antifluorite magnesium plumbide; r2SCAN; cell volume 317.7 Å³; number of formula units Z 4
KSc4B4O2N [P-3m1]; r2SCAN; cell volume (Z = 1) 137.4 Å³
ScTa3Zr2 [P-62m]; PBEsol; cell volume (Z = 1) 118.6 Å³
CaPd2Sn [Pna2_1]; PBEsol; cell volume 329.1 Å³; number of atoms in the cell 16
Li2Pt3Cu [P6_3/mmc]; r2SCAN; cell volume 163.7 Å³; number of atoms in the cell 12
RuCu4Al3 [P3m1]; r2SCAN; cell volume 105.6 Å³; number of atoms in the cell 8; volume per atom 13.20 Å³
NiSi2 [Fm-3m]; PBE; cell volume (Z = 4) 161.3 Å³; volume per atom 13.44 Å³
Co5Ga8 [Pm-3m]; r2SCAN; cell volume (13 atoms) 179.3 Å³; volume per atom 13.79 Å³
tin dioxide (SnO2) [P3_121]; PBE; cell volume 164.9 Å³; number of formula units Z 3
Sr3Ti2SnO9 [P-3m1]; HSE06; cell volume 184.6 Å³; number of atoms in the cell 15
MnFeCoPd3Ni6 [Pm]; PET-OMat-S (machine-learned potential); cell volume (12 atoms) 148.2 Å³
CaZn [Pm-3m]; r2SCAN+rVV10; cell volume 47.95 Å³; number of atoms in the cell 2
rhombohedral barium titanate [R3m]; PBEsol; cell volume (hexagonal axes) 191.9 Å³; number of formula units Z 3
Sn5Ge2Si3 [Imm2]; MACE-MPA-0 (machine-learned potential); cell volume 557.8 Å³; number of formula units Z 2
La3CrPbO8 [Cmcm]; PBE+U; cell volume 852.8 Å³; number of atoms in the cell 52
CaHgF4 [P4/mmm]; r2SCAN+D3(BJ); cell volume 83.01 Å³; number of formula units Z 1
In3AlAsSb3 [R3m]; HISS; cell volume (hexagonal axes) 751.5 Å³; number of formula units Z 3; volume per atom 31.31 Å³
K2ZrBr5I [I4mm]; PET-MAD-S 1.6 (machine-learned potential); cell volume (18 atoms) 632.9 Å³; volume per atom 35.16 Å³
NiPtCu6 [P4/mmm]; PET-OMat-S (machine-learned potential); cell volume 97.56 Å³; number of atoms in the cell 8
Mg3SSe2 [Immm]; r2SCAN; cell volume (Z = 2) 233.0 Å³
K3NpCl6 [R-3]; r2SCAN+rVV10; cell volume (hexagonal axes, Z = 3) 1007 Å³
Cs2Ag2SeS [P2_1/m]; r2SCAN+rVV10; cell volume 480.8 Å³; number of atoms in the cell 12
Na3Y8Ir9 [P4/mmm]; r2SCAN+rVV10; cell volume (Z = 1) 418.0 Å³
Ca2Co2Rh3B4 [Fmmm]; r2SCAN; cell volume (44 atoms) 566.7 Å³
Ta2WN3 [P3]; PBEsol; cell volume 132.4 Å³; number of atoms in the cell 12
Ir6Ga2B [Fm-3m]; r2SCAN; cell volume 492.5 Å³; number of formula units Z 4
Ge8S3SeTe4 [R-3m]; r2SCAN; cell volume (hexagonal axes) 1123 Å³; number of formula units Z 3
α-tantalum hemicarbide [P-3m1]; rev-vdW-DF2; cell volume 41.37 Å³; number of formula units Z 1; volume per atom 13.79 Å³
Ag3Al [R-3m]; MACE-MPA-0 (machine-learned potential); cell volume (hexagonal axes) 208.5 Å³; number of formula units Z 3
1T-tantalum diselenide; PBE+D3(BJ); cell volume (Z = 1) 63.03 Å³
ScZrTaO6 [P4_2nm]; PBEsol; cell volume (Z = 2) 217.3 Å³
Cs2RbHgF5 [Pmc2_1]; r2SCAN; cell volume 416.5 Å³; number of formula units Z 2; volume per atom 23.14 Å³